HSE06+SOC run on hexagonal As2Ba3P [P-62m, #189] finished: a-axis Seebeck coefficient α_a (undoped, T = 600 K) = -396 uV/K, a-axis Seebeck coefficient α_a (undoped, T = 900 K) = -321 uV/K, undoped c-axis Seebeck coefficient at 600 K = -711 uV/K, undoped c-axis Seebeck coefficient at 900 K = -550 uV/K
DFT (r2SCAN) run on LaY2Co2 [C2/c] finished: logarithmic volume derivative of the magnetic moment = 2.74, bulk modulus = 37.8 GPa